First-principles data

We ran rev-vdW-DF2 on Ti2I5Br (space group Amm2) (+3% biaxial strain in the (001) plane, other dimensions held) and found that its mean in-plane stress, positive in tension is 1.065 GPa.